Computed values

Compound  Theory  Valence offset (film less substrate) [eV]  Conduction offset (film less substrate) [eV]
ScF3(110) [Pm-3m] on top of InGaP2(100) [P-4m2] [zincblende (110)]  r²SCAN+rVV10 with HSE06 band edges  -5.69  1.33